Calculations on GaAs (111)B [F-43m] on CaZn2P2 (0001) [P-3m1] with r2SCAN+rVV10 with HSE06 band edges yield a valence-band offset (GaAs minus CaZn2P2) of -0.218 eV and a conduction-band offset (GaAs minus CaZn2P2) of -0.409 eV.

With r2SCAN, we obtain for RbHg(HF2)F4 (P-1) an absolute value of eQV_zz/h at the hydrogen nucleus of 0.048 MHz.

With r2SCAN+rVV10, we obtain for the (211) face of full-Heusler Ru2VGe a work function φ of 4.38 eV.

Calculations on CaAl4O7 (11-1) [C2/c] on top of BaTi2O5 (001) [C2] with r2SCAN+rVV10 yield a minimum interfacial distance of 1.79 angstrom.

Calculations on Re2SCl12 (P21/m) with r2SCAN+rVV10 yield a magnitude of the Re spin magnetic moment with spin-orbit coupling of 1.30 μ_B.

Calculations on Cs4KCuO2Se (P4/mmm) with MACE-MPA-0+D3(BJ) (machine-learned potential) yield a cell volume per atom of 33.9 Å3/atom.

With r2SCAN, we obtain for Ca5Pt2 (C2/c) a density of states at the Fermi level of 0.53 per eV per atom.

Calculations on DyRhZn (Pnma) with r2SCAN yield a wavelength of the dip in R(λ) of 440 nm and a reflectivity at the dip of 54 %.

Calculations on AcBS3 (Pna21) with r2SCAN yield a computed bandgap of 3.14 eV.

Calculations on a Sr monovacancy in Ba3SrO4 (Cmmm) (at the defect's most favorable μ limit) with r2SCAN with HSE06 band edges (remark: further charges may be stable) yield a formation energy in the -1 charge state with the Fermi level at the valence band maximum of 2.86 eV and a formation energy in the -2 charge state with the Fermi level at the valence band maximum of 3.79 eV.

With PBEsol, we obtain for Nb2IrAl5 (C2/m) an E_f of -0.30 eV atom⁻¹.

Calculations on AuSn (Fddd) with r2SCAN yield an average QTAIM atomic volume of Au of 24.4 Å3 and an average QTAIM atomic volume of Sn of 20.5 Å3.